| formula | symmetry | system | method | result |
|---|---|---|---|---|
| CLa6Si2 | P21/c, No. 14 | - | DFT-r2SCAN | E_form -0.47 eV per atom |
| Cu2FeO24P6Ti3 | P1, No. 1 | - | r2SCAN+U | E_form -2.49 eV per atom |
| Cs2F6KRu | Fm-3m, No. 225 | - | r2SCAN shifted to the HSE06 gap | refractive index extrapolated to infinite wavelength 1.55; high-frequency dielectric constant ε_∞ 2.40; real refractive index (589 nm) 1.56; absorption threshold for vertical transitions at α = 1 μm⁻¹ 7.22 eV; theoretical E_onset − E_g 4.57 eV; absorption threshold for vertical transitions at α = 10 μm⁻¹ 7.39 eV |
| RuP3O9 | P21/c | - | DFT-r2SCAN | NN P–O separation 1.48 Å; NN Ru–O separation 2.02 Å |
| Cd3HgTe4 | I-42m, No. 121 | substitutional In on the Cd site (InCd), crystallographic site 2b, atomic coordinates (0, 0, 0.5) | r2SCAN+rVV10 with HSE06 band edges | ε(+1/0) − E_v 1.14 eV; E_c − ε(+1/0) 0.01 eV |
| F-43m GaP(110) on F-43m BP(110) | - | - | r2SCAN+rVV10 | work of separation (WoS) 1.83 J/m^2; shortest interatomic distance across the interface 1.94 Å; interface dipole potential step ΔV -0.71 eV |
| C12H8MnN4S2 | C2/c, No. 15 | - | r2SCAN+rVV10 | mean-field estimate of the ordering temperature 83 K; θ_CW -83 K; spin-wave bandwidth 8.6 meV; maximum spin-wave velocity 6.9 km/s |
| PdTa3 | Pm-3n, No. 223 | - | DFT-HSE06 | K_0 222 GPa |
| AgBiGeTe3 | Imm2, No. 44 | - | r2SCAN+rVV10 | occupied Ge 4s band center relative to the Fermi level -7.57 eV; germanium 4p occupation number per atom 2.1; tellurium 5s occupation number per atom 1.8; occupied Te 5s band center relative to the Fermi level -11.34 eV; tellurium 5p occupation number per atom 4.4; occupied Te 5p band center relative to the Fermi level -2.93 eV |
| Y3IrIn3Si2 | P-62m | - | DFT-r2SCAN | 11 component of the elastic stiffness tensor in Voigt notation 167 GPa; 12 component of the elastic stiffness tensor in Voigt notation 52.3 GPa; 13 component of the elastic stiffness tensor in Voigt notation 63.0 GPa; 33 component of the elastic stiffness tensor in Voigt notation 173 GPa; 44 component of the elastic stiffness tensor in Voigt notation 79.7 GPa |
| Ca5Cu2Sn | I4/mcm, No. 140 | - | DFT-r2SCAN | unscreened plasma frequency 1.77 eV; root-mean-square Fermi velocity 3.05 ×10⁵ m/s; bulk resistivity × electron mean free path 51.2 ×10⁻¹⁶ Ω m²; smallest intraband plasma frequency 1.72 eV; Drude plasma energy (maximum over directions) 1.88 eV; best-axis ρλ 48.4 ×10⁻¹⁶ Ω m² |
| AsDyPt | P63/mmc, No. 194 | - | DFT-r2SCAN | vibrational Helmholtz free energy at 50 K 21 meV per atom; vibrational Helmholtz free energy at 100 K 14 meV per atom; vibrational Helmholtz free energy at 200 K -13 meV per atom; vibrational Helmholtz free energy at 298 K -51 meV per atom; vibrational Helmholtz free energy at 600 K -214 meV per atom; vibrational Helmholtz free energy at 1000 K -489 meV per atom |